Simulation summary

DFT-r2SCAN predicts that β-tungsten (W) has an energy above hull of 111 meV/atom, a cohesive energy of 7.86 eV/atom, a states at Fermi level of 0.30 per eV per atom, an unenhanced Sommerfeld coefficient of 0.71 mJ/(mol K²), a density of 18.92 g/cm³ and a formation energy with spin-orbit coupling of 0.103 eV/atom. In the lab, it shows a density of 19.1 g/cm³ (β (A15, Cr3Si type), pycnometric). In the lab, W (Im-3m) shows a cohesive energy of 8.8 eV per atom (heat of atomization). In the lab, W (bcc, Im-3m) shows a Sommerfeld coefficient of 0.9 mJ/(mol K²).